First-principles data

G0W0@r2SCAN gives HgP2 [P-3m1, No. 164] a G₀W₀ onset energy for fast impact ionization by hot electrons of 3.74 eV, a calculated G0W0 band gap used for the impact ionization rates of 0.64 eV and a G0W0 electron lifetime at 15 eV above the CBM of 0.46 fs.